Calculated properties

1. ZnHg₂MgO₄ [Cm]: r2SCAN mean distance from Hg to its 4 nearest neighbours 2.270 Å